Simulation summary

Formula & Symmetry & Theory & Result \\
\hline
BaSrSn2O4 & Pmm2 & MS0 & unit cell volume 184.2 Å³; number of atoms in the cell 8 \\
CaCdSi2P4 & I-4 & r2SCAN meta-GGA & unit cell volume (Z = 2) 350.1 Å³; volume per atom 21.88 Å³ \\